Calculated properties

With r²SCAN+rVV10, we obtain for Na4ZnP2 in R-3m an energy above hull of 19 meV/atom, a cohesive energy of 2.39 eV/atom and a density of 2.12 g/cm³.

With r²SCAN, we obtain for NbV5Cr6 in Immm a field gradient Vzz (Nb) of 1.37 ×10²¹ V/m², a field gradient's asymmetry (Nb) of 0.52, a quadrupole coupling size (Nb) of 10.6 MHz and a highest NQR line (Nb) of 1.72 MHz.

With GGA-PBEsol, we obtain for CdZn2S3 in Cmc21 a shear modulus (Hill average) of 27.06 GPa, a Young's modulus (Hill average) of 72.21 GPa, a Poisson's ratio (Hill average) of 0.334, a longitudinal speed of sound in a polycrystal of 4.919 km/s, a transverse speed of sound in a polycrystal of 2.455 km/s and an elastic Debye temperature of 297.6 K.

Calculations on Ni2CoCl6 in C2/m with r²SCAN+U+rVV10 yield an energy above hull of 1 meV/atom and a density of 3.55 g/cm³.

Calculations on bcc tantalum with vdW-DF-cx yield a net magnetic moment of 0.00 μB/atom.

Calculations on CsErS2 in R-3m with GGA-PBEsol yield a lowest optical phonon at the zone centre (negative if imaginary) of 56.49 cm⁻¹.

Calculations on LiLaS2 (lithium lanthanum sulfide) in P2_1/c, no. 14 (T = 300 K) with r²SCAN yield a cubic forces at classical thermal displacements percent of harmonic of 19, a four phonon percent of heat carrying phonons scattering of 7 and a tunnelling percent of conductivity of 17.

Calculations on amorphous Si56Mg25Al10La9 oxide with a learned potential yield a density of 2.919 g/cm³, a number density of 73.514 atoms/nm³ and a mean coordination of the cations of 4.479.

With r²SCAN, we obtain for Pd8As2P in C2/m, no. 12 a resistivity times mean free path along worst axis of 30.3 ×10⁻¹⁶ Ω m².

Calculations on the (112) surface of AgCuCdSiS4 in I-4 (ending in S over AgCuCdSi, from the bulk band edges) with HSE yield a surface electron affinity of 5.10 eV.

Calculations on NbTiMo4 intermetallic in Cmm2, no. 35 with SevenNet-l3i5 (machine-learned potential) yield a shear modulus (Hill average) of 38.52 GPa, a Young's modulus (Hill average) of 109.0 GPa, a Poisson's ratio (Hill average) of 0.414, a longitudinal speed of sound in a polycrystal of 5.423 km/s, a transverse speed of sound in a polycrystal of 2.074 km/s and an elastic Debye temperature of 276.7 K.

Calculations on Ac3US7 (actinium uranium sulfide) in Cmcm, no. 63 with r²SCAN+rVV10 yield a formation energy of -2.24 eV/atom.

With r²SCAN+U, we obtain for Mn2Fe3Cr(PO4)6 in P1, no. 1 a magnetisation of 0.43 T.

Calculations on Sc2GaAlC (scandium gallium aluminum carbide) in P4/mmm, no. 123 with r²SCAN yield a mean Bader charge (Sc) of 1.55 e, a mean Bader charge (Ga) of -1.79 e, a mean Bader charge (Al) of 1.57 e and a mean Bader charge (C) of -2.88 e.

With r²SCAN, we obtain for HfAu4 intermetallic in Pnma, no. 62 a field gradient's asymmetry (Hf) of 0.87, a quadrupole coupling size (Hf) of 305 MHz and a highest NQR line (Hf) of 60.1 MHz.

Calculations on La4IrSn intermetallic in C2/c, no. 15 with r²SCAN yield a resistivity times mean free path along worst axis of 59.9 ×10⁻¹⁶ Ω m².

Calculations on C16H16N2O2 in P-1 with r²SCAN+rVV10 yield a distance to the next valence band of 0.02 eV.

Calculations on the (010) surface plane of Ag2TlAsS4 in I222, no. 23 (thickness t = 10.2 Å) with WC yield a surface ionization energy of 5.09 eV.

Calculations on Zn_i[0] in LaIr3Zn2 intermetallic in P6/mmm, no. 191 (36-atom host supercell) with N12 yield a density of states within about 0.4 eV of the Fermi level of 0.748 states/eV per atom.

With r²SCAN+rVV10 with HSE06 band edges, we obtain for a hexagonal TaB2(10-11) contact to hexagonal SrCuAs(0001) (remark: this method failed a lab check: a barrier's change between two metals on one substrate) an electron barrier of 0.785 eV and a hole barrier of -0.261 eV.

With r²SCAN with spin–orbit coupling, we obtain for tetragonal thallium indium ditelluride (remark: The undoped crystal's own electrons and holes change the coefficient by 10 μV/K or more up to 10¹⁸ per cm³ at 600 K and up to 10¹⁹ at 900 K, and the second set's often at heavier doping and lower temperature too. Those values hang on the gap, and on giving electrons and holes the same relaxation time. r2SCAN usually makes a gap too narrow. HSE06 gives these bands a gap of 0.84 eV) a undoped Seebeck coefficient (300 K) of -434 μV/K, a undoped Seebeck coefficient (600 K) of -234 μV/K and a undoped Seebeck coefficient (900 K) of -183 μV/K.

Calculations on electrons as charge carriers in cadmium hexacyanoruthenate(II) (Cd2Ru(CN)6) in P-31m, no. 162 with HSE06 with spin–orbit coupling yield a highest power factor over relaxation time (300 K) of 8.9 ×10¹⁰ W/(m K² s), a highest power factor over relaxation time (600 K) of 20 ×10¹⁰ W/(m K² s) and a highest power factor over relaxation time (900 K) of 31 ×10¹⁰ W/(m K² s).

Calculations on MnCoIr2 intermetallic in I-4m2, no. 119 with r²SCAN with spin–orbit coupling yield an orbital moments (spins along b, Mn) of 0.055 μB, an orbital moments (spins along b, Co) of 0.050 μB, an orbital moments (spins along c, Mn) of 0.068 μB and an orbital moments (spins along c, Co) of 0.053 μB.

With r²SCAN, we obtain for Zn2Sc2O5 (zinc scandium oxide) in R3m, no. 160 (remark: signs depend on the cell's orientation) a Pockels coefficient (r22) of 1.30 pm/V, a Pockels coefficient (r33) of 0.48 pm/V, a Pockels coefficient (r51) of -0.14 pm/V and a Pockels coefficient (r13) of -0.12 pm/V.